Computed values

NaLiPb2F6 (R3) by r²SCAN+rVV10 → unit cell volume (hexagonal axes) 408.6 Å³, number of formula units Z 3
orthorhombic ScInSn (Cmcm, No. 63) by r²SCAN+rVV10 → unit cell volume (12 atoms) 274.3 Å³